Calculated properties

Bi₃Ga₅O₁₂ (Ia3̄d) was studied in r2SCAN, where its mean electron mass equals 2.10 electron masses. Within r2SCAN+U, ZnMnF4 (P21/c) is found to have a mean electron mass of 0.50 electron masses.